Computed values

We ran r²SCAN on CuAg₅ in No. 123 and found that its unit cell volume is 97.92 Å³ and its number of atoms in the cell is 6. We ran r²SCAN on Pt₅CuP in No. 123 and found that its unit cell volume (Z = 1) is 104.0 Å³ and its volume per atom is 14.86 Å³. We ran HSE06 on TlZnCl₃ in No. 12 and found that its unit cell volume is 605.3 Å³, its number of atoms in the cell is 20 and its volume per atom is 30.27 Å³. We ran r²SCAN on Cd2InGaGe2N6 in Pna21 and found that its unit cell volume (48 atoms) is 632.6 Å³. We ran PBEsol on Cs2CdS2O6 in R-3m and found that its cell volume (hexagonal axes) is 575.0 Å³ and its number of formula units Z is 3. We ran PET-OMat-S (machine-learned potential) on CsKRb₂Mg₄Sb₄ in No. 107 and found that its cell volume V is 842.2 Å³ and its number of formula units Z is 2. We ran r²SCAN on MnVCo₄Sn₆ in No. 71 and found that its cell volume (24 atoms) is 439.1 Å³ and its volume per atom is 18.30 Å³. We ran r2SCAN+SOC on HfPdCu in I4mm and found that its conventional cell volume (6 atoms) is 95.27 Å³. When Sc₃CoAl in No. 194 is calculated with r²SCAN, the unit cell volume (10 atoms) is 200.2 Å³ and the volume per atom is 20.02 Å³. We ran PET-OMat-S (machine-learned potential) on C54 TiGe₂ and found that its unit cell volume is 388.6 Å³ and its number of formula units Z is 8. When PtZn₇Ag in No. 42 is calculated with r²SCAN, the volume of the conventional unit cell is 517.8 Å³ and the number of formula units Z is 4. We ran r2SCAN+rVV10 on SrAg₂Bi₂ in No. 129 and found that its unit cell volume (Z = 2) is 278.4 Å³.